r2SCAN predicts that PbCrIO6 (P312) has a magnitude of the Cr spin magnetic moment with spin-orbit coupling of 2.36 μB.

r2SCAN+rVV10 predicts that Ag2 Te6 Ti1 V2 (C2/m, no. 12) has a magnitude of the Ti spin magnetic moment with spin-orbit coupling of 0.17 μB, a magnitude of the V spin magnetic moment with spin-orbit coupling of 2.10 μB and a total spin magnetization with SOC of 4.28 μB per formula unit.

r2SCAN predicts that B1 Co1 Hf1 N1 (P4/nmm, no. 129) has a magnitude of the Co spin magnetic moment with spin-orbit coupling of 0.24 μB.

r2SCAN gives PbCu(CO3)2 (P-1) a magnitude of the Cu spin magnetic moment with spin-orbit coupling of 0.70 μB.

r2SCAN predicts that As2 Bi1 Mn1 O8 (Imm2, no. 44) has a magnitude of the Mn spin magnetic moment with spin-orbit coupling of 3.99 μB.

r2SCAN+rVV10 gives RbAgPaTe3 (P21/m) a magnitude of the Pa spin magnetic moment with spin-orbit coupling of 0.95 μB.

r2SCAN+U predicts that Bi1 Mg2 Mn1 O6 (Cmcm, no. 63) has a magnitude of the Mn spin magnetic moment with spin-orbit coupling of 1.49 μB.

r2SCAN predicts that Fe1 Pt1 Rh4 (P4/mmm, no. 123) has a magnitude of the Fe spin magnetic moment with spin-orbit coupling of 3.19 μB.

r2SCAN gives Rb3Li2HgF9 (P-3m1) a magnitude of the Hg spin magnetic moment with spin-orbit coupling of 0.55 μB.

r2SCAN predicts that KCa2PuO6 (R3) has a magnitude of the Pu spin magnetic moment with spin-orbit coupling of 1.08 μB and a total spin magnetization with SOC of 0.96 μB per formula unit.

r2SCAN gives In1 La2 Sn1 (Amm2, no. 38) a magnitude of the La spin magnetic moment with spin-orbit coupling of 0.18 μB and a total spin magnetization with SOC of 0.98 μB per formula unit.

r2SCAN predicts that Fe8 Hf3 Mn1 (R3m, no. 160) has a magnitude of the Hf spin magnetic moment with spin-orbit coupling of 0.59 μB, a magnitude of the Mn spin magnetic moment with spin-orbit coupling of 3.65 μB and a total spin magnetization with SOC of 19.20 μB per formula unit.